First-principles data

PBE0 predicts that F$_{\mathrm{O}}$–Ga$_{\mathrm{Sn}}$ in rutile O$_{2}$Sn has an ε(+1/0) − E$_{v}$ of 0.77 eV.
r2SCAN+rVV10 with HSE06 band edges predicts that H$_{\mathrm{i}}$ in GeK$_{4}$Se$_{4}$ (P$\bar{4}$3n) has an ε(+1/0) − E$_{v}$ of 2.06 eV, an E$_{c}$ − ε(+1/0) of 1.17 eV, an ε(0/-1) − E$_{v}$ of 2.34 eV and an E$_{c}$ − ε(0/-1) of 0.89 eV.
DFT-HSE06 gives F$_{\mathrm{O}}$–O$_{\mathrm{i}}$ in ordered Hf$_{0.5}$Zr$_{0.5}$O$_{2}$ (Pc) (chemically ordered alloy) (remark: F_O–O_i(-1) has rearranged away from the named sites; the host may rearrange around F_O–O_i(-3)) an ε(-1/-3) − E$_{v}$ of 5.24 eV and an E$_{c}$ − ε(-1/-3) of 0.34 eV.
DFT-r2SCAN predicts that F on C's site next to Ga on Si's site in 4H-SiC (P63mc) has an ε(+2/0) − E$_{v}$ of 1.19 eV.
DFT-r2SCAN gives S on O's site next to Ta on Hf's site in monoclinic HfO2 (P21/c) (remark: S_O–Ta_Hf(+5) may not be converged; the host may rearrange around S_O–Ta_Hf(+5); a level of S_O–Ta_Hf may be missing) an ε(+5/+3) − E$_{v}$ of 0.51 eV.
r2SCAN with HSE06 band edges gives H$_{\mathrm{i}}$ in AlN (Fm$\bar{3}$m) an ε(+1/-1) − E$_{v}$ of 4.12 eV and an E$_{c}$ − ε(+1/-1) of 1.93 eV.
DD-RSH-CAM predicts that Ge$_{\mathrm{As}}$ in orthorhombic As$_{2}$Si (Pbam) (site multiplicity 4, Wyckoff letter h, frac. coords 0.1 0.61 0.5) (remark: further charges may be stable) has an ε(0/-1) − E$_{v}$ of 0.61 eV and an E$_{c}$ − ε(0/-1) of 0.92 eV.
r2SCAN with HSE06 band edges gives Be$_{\mathrm{B}}$ in B$_{4}$BaBi$_{2}$O$_{10}$ (P2$_{1}$/c) (crystallographic site 4e, x/a = 0.2, y/b = 0.13, z/c = 0.66) (remark: further charges may be stable) an ε(0/-1) − E$_{v}$ of 1.23 eV and an E$_{c}$ − ε(0/-1) of 3.47 eV.
DFT-HSE06 predicts that W$_{\mathrm{Si}}$ in N$_{2}$OSi$_{2}$ (Cmc2$_{1}$) has an ε(-1/-2) − E$_{v}$ of 5.01 eV, an E$_{c}$ − ε(-1/-2) of 1.57 eV, an ε(-2/-3) − E$_{v}$ of 5.93 eV and an E$_{c}$ − ε(-2/-3) of 0.66 eV.
r2SCAN+rVV10 with HSE06 band edges predicts that Se$_{\mathrm{Mo}}$ in 2H-MoSe$_{2}$ (remark: further charges may be stable; The perfect crystal gains by a distortion that a defect or a carrier set off in another calculation, so it is probably unstable at 0 K, and these numbers are for the undistorted form) has an ε(0/-1) − E$_{v}$ of 0.74 eV, an E$_{c}$ − ε(0/-1) of 0.73 eV, an ε(-1/-2) − E$_{v}$ of 1.36 eV and an E$_{c}$ − ε(-1/-2) of 0.11 eV.
DFT-HSE06 predicts that Ge on Al's site next to Zn on Al's site in α-Al2O3 (R-3c) (remark: some electrons of Ge_Al–Zn_Al(-4) may be the host's own; Ge_Al–Zn_Al(-4) may not be converged) has an ε(-2/-4) − E$_{v}$ of 8.07 eV and an E$_{c}$ − ε(-2/-4) of 0.03 eV.
DD-RSH-CAM gives Li$_{\mathrm{Mg}}$ in ordered Mg$_{0.5}$Cd$_{0.5}$Te (P$\bar{4}$m2) (remark: further charges may be stable) an ε(+1/-1) − E$_{v}$ of 0.47 eV and an E$_{c}$ − ε(+1/-1) of 2.44 eV.
DFT-HSE06 predicts that P on Si's site in Cu2HgSiSe4 (Pmn21) has an ε(+1/0) − E$_{v}$ of 1.05 eV and an E$_{c}$ − ε(+1/0) of 0.00 eV.
DFT-HSE06 gives H$_{\mathrm{i}}$ in orthorhombic Bi$_{2}$Se$_{3}$ (Pnma) an ε(+1/-1) − E$_{v}$ of 1.29 eV and an E$_{c}$ − ε(+1/-1) of 0.24 eV.
DFT-HSE06 gives Va$_{\mathrm{Ta}}$ in M-type O$_{4}$TaY (remark: further charges may be stable) an ε(-1/-2) − E$_{v}$ of 2.55 eV, an E$_{c}$ − ε(-1/-2) of 3.16 eV, an ε(-2/-5) − E$_{v}$ of 2.66 eV and an E$_{c}$ − ε(-2/-5) of 3.05 eV.
DFT-HSE06 predicts that Be$_{\mathrm{B}}$ in YAB (Al$_{3}$B$_{4}$O$_{12}$Y) (R32) (crystallographic site 9e, x/a = 0.56, y/b = 0, z/c = 0.5) (remark: further charges may be stable) has an ε(0/-1) − E$_{v}$ of 0.92 eV and an E$_{c}$ − ε(0/-1) of 6.44 eV.
r2SCAN with HSE06 band edges gives N$_{\mathrm{Ga}}$ in ordered Ga$_{0.75}$Al$_{0.25}$N (Pm) (1b (0.0, 0.5, 0.5)) (remark: further charges may be stable) an ε(+2/+1) − E$_{v}$ of 0.81 eV, an E$_{c}$ − ε(+2/+1) of 2.91 eV, an ε(+1/0) − E$_{v}$ of 2.01 eV, an E$_{c}$ − ε(+1/0) of 1.71 eV, an ε(0/-1) − E$_{v}$ of 2.46 eV and an E$_{c}$ − ε(0/-1) of 1.25 eV.
r2SCAN+rVV10 with HSE06 band edges predicts that Va$_{\mathrm{Ga}}$ in AgCd$_{2}$GaSe$_{4}$ (I$\bar{4}$2m) (remark: further charges may be stable) has an ε(+2/0) − E$_{v}$ of 0.15 eV, an E$_{c}$ − ε(+2/0) of 1.29 eV, an ε(0/-1) − E$_{v}$ of 0.79 eV, an E$_{c}$ − ε(0/-1) of 0.66 eV, an ε(-1/-2) − E$_{v}$ of 0.95 eV and an E$_{c}$ − ε(-1/-2) of 0.49 eV.
DD-RSH-CAM gives Mg$_{\mathrm{Ga}}$ in ordered GaSb$_{0.25}$As$_{0.75}$ (P$\bar{4}$3m) an ε(0/-1) − E$_{v}$ of 0.03 eV and an E$_{c}$ − ε(0/-1) of 0.88 eV.
PBE0 gives Mg$_{\mathrm{Si}}$ in quartz (O$_{2}$Si) (P3$_{2}$21) an ε(-1/-2) − E$_{v}$ of 3.41 eV.
DFT-HSE06 gives Cr$_{\mathrm{Ga}}$ in alpha-Ga$_{4}$GeO$_{8}$ (4i site at (0.24, 0, 0.64)) an ε(+1/0) − E$_{v}$ of 1.18 eV and an E$_{c}$ − ε(+1/0) of 3.10 eV.
DFT-HSE06 gives B$_{\mathrm{Ge}}$–Va$_{\mathrm{Ge}}$ in zinc-blende Si$_{0.5}$Ge$_{0.5}$ (chemically ordered alloy) (remark: B_Ge–v_Ge(0) can rearrange into a lower defect; B_Ge–v_Ge(-1) can rearrange into a lower defect) an ε(0/-1) − E$_{v}$ of 0.45 eV and an E$_{c}$ − ε(0/-1) of 0.65 eV.
DFT-HSE06 gives Va$_{\mathrm{Ag}}$ in Ag$_{3}$As$_{2}$K$_{3}$ (R$\bar{3}$m) (remark: further charges may be stable) an ε(+1/-1) − E$_{v}$ of 0.73 eV and an E$_{c}$ − ε(+1/-1) of 0.91 eV.
r2SCAN+rVV10 with HSE06 band edges gives Ca$_{\mathrm{i}}$ in CaP$_{2}$Sr$_{2}$ (Ibam) (remark: further charges may be stable) an ε(+2/+1) − E$_{v}$ of 1.78 eV, an E$_{c}$ − ε(+2/+1) of 0.18 eV, an ε(+1/0) − E$_{v}$ of 1.84 eV and an E$_{c}$ − ε(+1/0) of 0.12 eV.
r2SCAN with HSE06 band edges gives N$_{\mathrm{O}}$ in Au$_{2}$O$_{11}$Se$_{4}$ (C2/c) (8f (0.1, 0.01, 0.5)) an ε(+3/+2) − E$_{v}$ of 0.55 eV, an E$_{c}$ − ε(+3/+2) of 2.43 eV, an ε(+2/0) − E$_{v}$ of 0.83 eV, an E$_{c}$ − ε(+2/0) of 2.15 eV, an ε(0/-1) − E$_{v}$ of 2.28 eV and an E$_{c}$ − ε(0/-1) of 0.70 eV.
DD-RSH-CAM gives Fe$_{\mathrm{Zn}}$ in CsSe$_{3}$TbZn (Cmcm) (remark: 4f levels left out) an ε(+1/0) − E$_{v}$ of 0.95 eV, an E$_{c}$ − ε(+1/0) of 2.63 eV, an ε(0/-1) − E$_{v}$ of 3.45 eV and an E$_{c}$ − ε(0/-1) of 0.13 eV.
DFT-HSE06 gives Pr$_{\mathrm{Pm}}$ in Cs$_{3}$PmPr$_{2}$S$_{6}$ (C2/m) (remark: 4f levels left out) an ε(+2/0) − E$_{v}$ of 0.15 eV and an E$_{c}$ − ε(+2/0) of 2.85 eV.
DFT-r2SCAN gives the Te(In) defect in melt-quenched amorphous In₀.₁₄₂₉Ga₀.₁₄₂₉Zn₀.₁₄₂₉O₀.₅₇₁₄ (averaged over sites) (remark: the same calculation in HSE06 failed its lab check; a learned potential made the glass) an ε(+3/+2) − E$_{v}$ of 0.77 eV, an ε(+2/+1) − E$_{v}$ of 0.12 eV, an ε(+1/0) − E$_{v}$ of 2.49 eV and an ε(+3/+1) − E$_{v}$ of 0.44 eV.
DFT-HSE06 predicts that Ag$_{\mathrm{i}}$ in Te$_{33.33}$O$_{66.67}$ glass (arithmetic mean over sites) (remark: this method failed its lab check; a learned potential made the glass) has an ε(+2/+1) − E$_{v}$ of 0.46 eV, an E$_{c}$ − ε(+2/+1) of 3.47 eV, an ε(+1/0) − E$_{v}$ of 3.03 eV, an E$_{c}$ − ε(+1/0) of 0.89 eV, an ε(0/-1) − E$_{v}$ of 1.76 eV and an E$_{c}$ − ε(0/-1) of 2.16 eV.
r2SCAN+rVV10 with HSE06 band edges predicts that Va$_{\mathrm{K}}$ in AlAs$_{2}$K$_{3}$ (P$\bar{1}$) (2i site at (0.22, 0.58, 0.26)) (remark: further charges may be stable) has an ε(0/-1) − E$_{v}$ of 0.38 eV and an E$_{c}$ − ε(0/-1) of 0.78 eV.
DFT-HSE06 predicts that H$_{\mathrm{i}}$ in LiCl·H$_{2}$O (Cmcm) has an ε(+1/-1) − E$_{v}$ of 3.79 eV and an E$_{c}$ − ε(+1/-1) of 3.15 eV.
DD-RSH-CAM gives Mg$_{\mathrm{Li}}$ in Li$_{2}$O$_{2}$Pd (Immm) (remark: further charges may be stable) an ε(+1/0) − E$_{v}$ of 3.07 eV and an E$_{c}$ − ε(+1/0) of 1.78 eV.